{"compound": "Sr3GeO5", "space_group": "P-43m", "method": "AM05", "volume of the conventional unit cell (Z = 1) [Å³]": 149.3}
{"compound": "Bi₄Ni₃Zr₃", "space_group": "#220", "method": "r2SCAN", "unit cell volume [Å³]": 807.2, "number of formula units Z": 4, "volume per atom [Å³]": 20.18}
{"compound": "HgMgS₂", "space_group": "#166", "method": "SevenNet-0 (machine-learned potential)", "unit cell volume (hexagonal axes, 12 atoms) [Å³]": 297.9}
{"compound": "Sn2Cr3Te8", "space_group": "C2/m", "method": "PBEsol", "conventional cell volume (26 atoms) [Å³]": 722.5}
{"compound": "B₄P₃N", "space_group": "#215", "method": "PBEsol", "volume of the conventional unit cell [Å³]": 80.23, "number of formula units Z": 1, "volume per atom [Å³]": 10.03}
{"compound": "HgKP", "space_group": "#194", "method": "r²SCAN+rVV10", "volume of the conventional unit cell [Å³]": 161.4, "number of formula units Z": 2}
{"compound": "NO₂", "space_group": "#62", "method": "rev-vdW-DF2", "unit cell volume [Å³]": 300.0, "number of formula units Z": 8, "volume per atom [Å³]": 12.50}
{"compound": "AgInSe2O8", "space_group": "C2/m", "method": "MACE-MPA-0 (machine-learned potential)", "volume of the unit cell [Å³]": 389.2, "number of formula units Z": 2}